DFT results

- Ba2Y2AsP (Imma): DFT (PBEsol) lowest optical phonon frequency at Γ (imaginary shown as negative) -48.93 cm^-1
- fluorite-type PtSn2 (Fm-3m), dilute Te solute: r2SCAN meta-GGA (remark: it replaces Sn; with a chemical potential of -0.07 eV for the replaced atom) enthalpy of solution from the pure element 0.93 eV
- AlN (aluminum nitride), B_Al–O_N complex: PBE0 binding energy E_b (energy released on pairing) for (B_Al-O_N)^+1 formed from B_Al^0 + O_N^+1 0.85 eV, binding energy E_b (energy released on pairing) for (B_Al-O_N)^0 formed from B_Al^0 + O_N^0 1.41 eV, binding energy E_b (energy released on pairing) for (B_Al-O_N)^-1 formed from B_Al^0 + O_N^-1 1.31 eV
- 4H-SiC (P63mc), vacancy of Si next to interstitial F: HSE06 hybrid DFT (remark: v_Si–F_i(+1) can rearrange into a lower defect; v_Si–F_i can rearrange into a lower defect; v_Si can rearrange into a lower defect) binding energy E_b (energy released on pairing) for (V_Si-F_i)^+1 formed from V_Si^0 + F_i^+1 3.63 eV
- copper tantalum sulfide (CuTa2S4) (#156): r2SCAN+rVV10 B_0 73 GPa
- SbF5 (I4/m): r2SCAN+rVV10 Pugh's ductility index (B/G) 1.29, longitudinal sound velocity 3.76 km/s, v_t 2.32 km/s, average sound speed v_avg 2.56 km/s, Debye temperature θ_D 323 K, minimum lattice thermal conductivity 0.84 W/m·K
- NaCdPO4 (sodium cadmium phosphate) (#82), -3% biaxial strain in the (100) plane: r2SCAN meta-GGA lowest optical phonon frequency at Γ (imaginary shown as negative) 95.41 cm^-1, mean electronic dielectric constant ε_∞ 2.485, polarization-averaged long-wavelength refractive index 1.576
- barium calcium telluride (BaCaTe2) (#59): r2SCAN+rVV10 DOS effective mass m_d* of the conduction band 0.93 mₑ, effective conduction band density of states (300 K) 2.2e+19 cm⁻³, gap to the next-higher conduction band 0.00 eV, hole effective mass m_p* 0.61 mₑ, valence-band density-of-states effective mass 0.89 mₑ, effective density of states for holes at room temperature 2.1e+19 cm⁻³
- rhombohedral perovskite lanthanum aluminate, at 300 K: r2SCAN meta-GGA cubic anharmonic force as a percentage of the harmonic force at classical thermal displacements 12, % of heat-carrying phonon scattering from 4ph processes 10, coherences' conductivity κ_C as a percentage of total lattice thermal conductivity 8
- barium lanthanum protactinium oxide (Ba2LaPaO6) (#14), at 300 K: r2SCAN meta-GGA cubic anharmonic force as a percentage of the harmonic force at classical thermal displacements 16, % of heat-carrying phonon scattering from 4ph processes 13, coherences' conductivity κ_C as a percentage of total lattice thermal conductivity 21
- bismuth vanadium telluride (Bi4VTe7) (#164): r2SCAN+rVV10 B_0 32 GPa
- La2Rh6GeB (Pmmn): r2SCAN meta-GGA Fermi-level DOS projected onto La 5d orbitals (per eV per La atom) 0.13, Fermi-level DOS projected onto La 4f orbitals (per eV per La atom) 0.020, Fermi-level DOS projected onto Rh 4d orbitals (per eV per Rh atom) 0.75, Fermi-level DOS projected onto Ge 4s orbitals (per eV per Ge atom) 0.008, Fermi-level DOS projected onto Ge 4p orbitals (per eV per Ge atom) 0.13, Fermi-level DOS projected onto B 2p orbitals (per eV per B atom) 0.090
- ZnSnF6 (R-3), electrons: r2SCAN+SOC largest ratio of power factor to scattering time at room temperature 3.1 ×10¹⁰ W/(m K² s), largest ratio of power factor to scattering time at 600 K 8.6 ×10¹⁰ W/(m K² s), largest ratio of power factor to scattering time at 900 K 15 ×10¹⁰ W/(m K² s)
- Ga3NPSb (P3m1), (11-20) surface, 5.6 Å film: v2-sregTM surface ionisation energy 4.96 eV
- sodium lead nickel oxide (Na2PbNiO4) (#15): r2SCAN+U mean atomic volume 11.9 Å³ per atom
- LaTiTa3O11 (C2): r2SCAN meta-GGA DOS effective mass m_d* of the conduction band 9.2 mₑ, effective conduction band density of states (300 K) 7e+20 cm⁻³, gap to the next-higher conduction band 0.01 eV, hole effective mass m_p* 3.9 mₑ, valence-band density-of-states effective mass 4.1 mₑ, effective density of states for holes at room temperature 2.1e+20 cm⁻³
- Rb3Al2Bi3 (Cmcm): r2SCAN+rVV10 shifted to the HSE06 gap computed onset energy in excess of the band gap E_g 0.03 eV, energy at which direct absorption first reaches 10 per micrometre 1.83 eV, direct contribution to the absorption coefficient at 589 nm 25 per μm, ideal solar conversion efficiency of a 0.5 micron thick PV cell without phonon-assisted absorption 26.7 %
- intermetallic TiV2 (#139): DFT (PBEsol) computed band gap E_g 0.00 eV
- GaSb (gallium antimonide): r2SCAN meta-GGA computed band gap E_g 0.39 eV; vs lab value: band gap 0.75 eV (zincblende, 300 K)
- SrBiF5 (C2/c): r2SCAN shifted to the HSE06 gap+SOC n(0) 1.72, ε_inf 2.95, index of refraction n for 589 nm light 1.75, static electronic birefringence 0.031, refractive-index anisotropy at 589 nm 0.031, Abbe number (ν_d) 37
- intermetallic Ba2Ir2In (#15): r2SCAN meta-GGA D(E_F) with spin-orbit interaction 0.50 per eV per atom
- GaSbO4 (gallium antimonate) (#65): r2SCAN meta-GGA net magnetic moment μ 0.00 μ_B/atom
- La2Ru4IrB4 (Fmmm): r2SCAN meta-GGA volume-normalised absorption cross-section of a small spherical particle in water over 400–700 nm 13 μm²/μm³, volume-normalised absorption cross-section of a small spherical particle in water over 700–1350 nm 7.0 μm²/μm³
- intermetallic TiCoPtGa (#119), at 2 GPa: HSE06 hybrid DFT near-Fermi-level density of states (DOS, window half-width ≈ 0.2 eV) 0.086 states/eV per atom